First-principles data

| Compound | Symmetry | Theory | Result |
|---|---|---|---|
| LuSc3O6 | C2/c | PBE | unit-cell volume (Z = 4) 534.8 Å³; volume per atom 13.37 Å³ |
| Ba₃Pb₃Nb₄S₁₆ | C2/m | PET-OMat-S (machine-learned potential) | unit-cell volume 1562 Å³; number of atoms in the cell 52 |
| La₂YScO₈ | Cm | MACE-MPA-0+D3(BJ) (machine-learned potential) | unit-cell volume 326.8 Å³; number of formula units Z 2 |
| LiBiS₂ | R3̄m | HSE06 | unit-cell volume (hexagonal axes, 12 atoms) 255.5 Å³ |
| Y₃Pt₄ | R3̄ | r2SCAN | unit-cell volume (hexagonal axes) 861.1 Å³; number of atoms in the cell 42; volume per atom 20.50 Å³ |
| CuPt-ordered Ga₂PAs | - | rSCAN | unit-cell volume (hexagonal axes) 260.4 Å³; number of formula units Z 3; volume per atom 21.70 Å³ |
| ε-FeSi | - | HISS | unit-cell volume 82.46 Å³; number of atoms in the cell 8 |
| MgPb2Ge2S5 | R3m | PET-OMat-S (machine-learned potential) | unit-cell volume (hexagonal axes, Z = 3) 669.8 Å³; volume per atom 22.33 Å³ |
| tetragonal ZrO₂ | - | PET-OMat-S (machine-learned potential) | unit-cell volume (Z = 2) 69.35 Å³ |
| Ca2PdPtAu2Al4 | Amm2 | r2SCAN | unit-cell volume (Z = 2) 391.4 Å³; volume per atom 19.57 Å³ |
| CsLaZnTe₃ | Cmcm | r2SCAN+rVV10 | unit-cell volume 916.8 Å³; number of atoms in the cell 24 |
| CdZr(BO₃)₂ | R3̄ | r2SCAN+rVV10 | unit-cell volume (hexagonal axes, Z = 3) 325.8 Å³ |
| CuSi₂ | Cmcm | r2SCAN | unit-cell volume (Z = 52) 2621 Å³ |
| Li₃AuS₂ | Ibam | r2SCAN | unit-cell volume (24 atoms) 410.2 Å³; volume per atom 17.09 Å³ |
| CaFeOS | Cmc2₁ | HSE06 | unit-cell volume 279.9 Å³; number of formula units Z 4 |
| Cd3ZnSe4 | I-42m | HISS | unit-cell volume 430.5 Å³; number of formula units Z 2; volume per atom 26.91 Å³ |
| Ag₂CdAlTe₄ | C2 | PBEsol | unit-cell volume (Z = 2) 494.5 Å³ |
| Co₂ZnSn₄ | R3̄m | r2SCAN+rVV10 | unit-cell volume (hexagonal axes, Z = 3) 394.7 Å³; volume per atom 18.80 Å³ |
| Cu₄LiI₅ | R3̄m | BEEF-vdW | unit-cell volume (hexagonal axes, 30 atoms) 761.7 Å³ |
| Ti₂Bi | I4/mmm | r2SCAN | unit-cell volume (12 atoms) 245.4 Å³; volume per atom 20.45 Å³ |
| Hf₃ZrO | Pm3̄m | MACE-MPA-0 (machine-learned potential) | unit-cell volume (Z = 1) 90.18 Å³; volume per atom 18.04 Å³ |
| SrSnTeO₆ | P312 | r2SCAN | unit-cell volume 131.5 Å³; number of formula units Z 1; volume per atom 14.61 Å³ |
| Ga₂S₃ | Imm2 | r2SCAN | unit-cell volume 219.5 Å³; number of atoms in the cell 10; volume per atom 21.95 Å³ |
| KAgC2 | P4/mmm | HISS | unit-cell volume 97.58 Å³; number of formula units Z 1 |